DFT results

Formula; Space group; Case; Functional; Phonon frequency below which 50% of the heat is carried [1/cm]; Phonon frequency below which 90% of the heat is carried [1/cm]
NaLiS; P4/nmm; at 300 K; r2SCAN; 101; 218